Simulation summary

[DFT-r2SCAN] ScBiBa2O6 [Fm-3m]: enthalpy of formation = -2.7 eV atom⁻¹